Boltzmann equation in r2SCAN run on O4RuZn (P2/c) (remark: without scattering by spins) finished: max-to-min anisotropy ratio of the phonon thermal conductivity at 300 K from r²SCAN BTE calculations = 2.16, 300 K lattice thermal conductivity (LTC) in the lowest-κ direction from r2SCAN Boltzmann transport calculations = 3.49 W/m-K, lattice thermal conductivity (κxx + κyy + κzz)/3 at 300 K (r2SCAN, BTE) = 5.10 W/m-K
r2SCAN run on CoIr7 (Fm-3m) finished: Vzz at the Co nucleus = 0.00 ×10²¹ V/m²
r2SCAN run on MgNpPd6 (P4/mmm) finished: volumetric mass density = 11.41 g/cm^3, energy relative to competing phases = 20 meV/atom, cohesive energy Ec = 4.45 eV/atom
r2SCAN run on Sc4Cu3Al (P4/mmm) finished: elastic stiffness C11 = 164 GPa, elastic stiffness C12 = 36.8 GPa, elastic stiffness C13 = 71.0 GPa, elastic stiffness C33 = 131 GPa, elastic stiffness C44 = 64.6 GPa, elastic stiffness C66 = 29.2 GPa
r2SCAN run on GeTc11 (Pmm2), spin-restricted finished: volumetric mass density = 11.23 g/cm^3, cohesive energy Ec = 6.10 eV/atom, N(EF) = 0.729 per eV per atom
HSE06 + spin-orbit coupling run on chalcopyrite zinc tin diarsenide (I-42d), p-type conduction finished: Seebeck coefficient at 900 K and a carrier concentration of 1e+18 cm⁻³ = 505 μV K⁻¹, Seebeck coefficient at 900 K and a carrier concentration of 1e+19 cm⁻³ = 413 μV K⁻¹, Seebeck coefficient at 900 K and a carrier concentration of 1e+20 cm⁻³ = 231 μV K⁻¹, Seebeck coefficient at 900 K and a carrier concentration of 1e+21 cm⁻³ = 99 μV K⁻¹
r2SCAN+rVV10 run on (C4H4N2)(C2I2F4) (P-1) finished: elastic stiffness C24 = -7.7 GPa, elastic stiffness C25 = -7.5 GPa, elastic stiffness C26 = 9.2 GPa, elastic stiffness C34 = -1.7 GPa, elastic stiffness C35 = -1.0 GPa, elastic stiffness C36 = 3.8 GPa
r2SCAN run on La3AgO5 (Pbca) finished: E_form = -3.08 eV/atom
r2SCAN run on C4Hf3Ta2 (P-3m1) finished: atomic volume = 12.9 A^3/atom
r2SCAN run on alpha-NaFeO2-type HfN2Sr, calculated at 300 K finished: phonon thermal conductivity (κph) = 7.0 W/m-K, kL (no isotope scattering) = 7.0 W/m-K, lattice thermal conductivity including grain-boundary scattering (100 nm grains) = 5.6 W/m-K, lattice heat diffusivity = 2.9 mm²/s, isochoric volumetric heat capacity = 2.40 MJ/(m³ K), anharmonic linewidth/frequency (heat-capacity-weighted, %) = 3.6
r2SCAN+rVV10 with HSE06 band edges run on InPS4(100) deposited on SrN2O6(111) finished: VBO (InPS4 − SrN2O6) = 2.74 eV, CBO (InPS4 − SrN2O6) = 0.43 eV
r2SCAN run on Mn2PtSn (F-43m) (remark: not the ground state) finished: minimum optical phonon frequency ω_min at the Γ point (imaginary modes negative) = -266.3 1/cm
r2SCAN+rVV10 run on amorphous Hf0.52Si0.32La0.16O1.92 (remark: a learned potential made the glass) finished: gravimetric density = 6.641 g/cm^3, Young modulus = 102 GPa, ⟨CN_cation⟩ = 5.75, avg. bond length = 2.083 Å, formation energy per atom (E_form) = -3.49 eV/atom
r2SCAN+rVV10 run on TiN(100) on a FeGa3(001) substrate finished: shortest interfacial contact distance = 2.01 Å, interfacial dipole energy = -1.20 eV
r2SCAN+U run on BiMnFeCmO6 (P21) finished: hull distance = 69 meV/atom, volumetric mass density = 9.34 g/cm^3, net magnetisation = 0.00 μB per formula unit, formation energy with SOC = -2.093 eV/atom
r2SCAN run on Ge2Sb (R-3m) finished: E_form = 0.06 eV/atom
r2SCAN+U+rVV10 run on Ca3Cl8Fe (C222) finished: site-averaged Fe spin moment (incl. induced contributions) = 4 μB
HSE06 run on NiGaAl (F-43m) finished: calculated bandgap = 0.00 eV
HSE06 run on BaCdS2 (Pnma) finished: calculated Eg (direct) = 2.66 eV, calculated band gap in the presence of spin-orbit coupling = 2.66 eV
r2SCAN run on Sm-type yttrium (R-3m) finished: reflectivity for light of wavelength 450 nm = 54 %, reflectivity for light of wavelength 550 nm = 55 %, reflectivity for light of wavelength 633 nm = 54 %, reflectivity for light of wavelength 650 nm = 55 %
r2SCAN run on HgSb2Se2Cl2 (C2/m), +0.8% biaxial strain in the (001) plane finished: E_strained − E_unstrained = 0.449 meV/atom, mean in-plane normal stress in the tension-positive convention = 0.302 GPa
r2SCAN+rVV10 run on Y5HfSb6 (C2/m) finished: interband part of Im ε(ω) at a photon energy of 0.5 eV = 3.5, interband part of Im ε(ω) at a photon energy of 0.75 eV = 5.2, interband part of Im ε(ω) at a photon energy of 1 eV = 8.5, interband part of Im ε(ω) at a photon energy of 1.25 eV = 8.8, interband part of Im ε(ω) at a photon energy of 1.5 eV = 9.8, interband part of Im ε(ω) at a photon energy of 2 eV = 13
r2SCAN+rVV10 run on La3OZn (Cmcm) finished: width of the hyperbolic region = 0.00 eV, mean imaginary part of the interband dielectric function from 800 to 2500 nm = 43
r2SCAN run on In7Ni3 (Im-3m) finished: total magnetic moment per atom = 0.00 μ_B/atom
the Boltzmann equation for a metal (on r2SCAN's electron-phonon coupling, with PBEsol's spin-orbit correction) run on PtSr2Zn3 (Fmmm) finished: electronic mean free path ℓ at T = 300 K from r²SCAN, with any spin–orbit coupling correction included = 8.0 nm, ρph(300 K) from r2SCAN with any SOC correction = 23.70 micro-ohm cm, r2SCAN resistivity of a square wire of width 8 nm at 300 K, including any spin-orbit correction = 30.6 micro-ohm cm, electron Drude lifetime τD at T = 300 K from r2SCAN, with spin–orbit correction if any = 11.3 fs, resistivity anisotropy ρ_max/ρ_min = 3.00, phonon-limited resistivity along the most conductive direction at 300 K = 18.02 micro-ohm cm
r2SCAN run on RuSbS (P21/c) (remark: without LO-TO splitting) finished: highest-frequency Γ mode without LO–TO splitting = 409 1/cm
r2SCAN run on Ca2Hf3O8 (C2/m) finished: energy separation between the two highest valence bands = 0.11 eV
r2SCAN run on Ag5Y6 (Immm) finished: E_form = -0.23 eV/atom
r2SCAN run on Ruddlesden–Popper LaNaO4Ti(100) surface, film thickness 5.6 Å finished: surface electron affinity (EA) = 1.95 eV
HSE06 run on Na2CePuBr8 (P2/m) finished: maximum absolute local magnetic moment on Pu (atomic-sphere integration) = 4.79 μB, maximum absolute local magnetic moment on Ce (atomic-sphere integration) = 0.99 μB
r2SCAN with HSE06 band edges run on Ba2HfTiO6 (P4mm), O vacancy, site 1b at 0.5 0.5 0.96 (remark: further charges may be stable) finished: zero-phonon line energy E_ZPL for capture of a hole by the defect with charge +1 = 3.37 eV, relaxation energy E_rel (hole capture, initial charge +1) = 0.80 eV, avg. phonon energy (h⁺ capture at q = +1) = 84 meV, lower limit on the Huang–Rhys factor for hole capture by a center of charge +1 = 9.6, classical barrier ΔEb for non-radiative hole capture in the +1 charge state = 2.05 eV, photoluminescence peak energy for radiative recombination of a valence-band hole with the defect in charge state +1 = 2.57 eV
r2SCAN run on IrLaRh2 (R-3m) finished: NN Rh–Ir separation = 2.61 Å, NN La–Ir separation = 3.09 Å, NN La–Rh separation = 3.09 Å